First-principles data

Sc4Ni2RuGa (space group R-3m, no. 166) was studied in DFT (r2SCAN), where its ω_p equals 3.93 eV, its square root of the mean-square Fermi velocity equals 4.42 ×10⁵ m/s, its ρ·λ equals 15.0 ×10⁻¹⁶ Ω m², its lowest Drude plasma frequency equals 3.85 eV, its highest plasma frequency ω_p in any direction equals 3.97 eV and its product of bulk resistivity and mean free path (ρ_0λ) along the optimal axis equals 14.7 ×10⁻¹⁶ Ω m².
Within DFT (r2SCAN), Sr2AmOsO6 (space group P21/c, no. 14) is found to have an oxygen 2p occupation number per atom of 5.0 and an E_F-referenced center of mass of the occupied O 2p partial DOS of -4.27 eV.